Simulation summary

Crystal	Symmetry	Functional	Width of the energy range where the principal components of Re ε differ in sign [eV]	Average interband ε₂ between 800 and 2500 nm
hexagonal LaPd4Zn6	#187	r2SCAN meta-GGA	0.00	69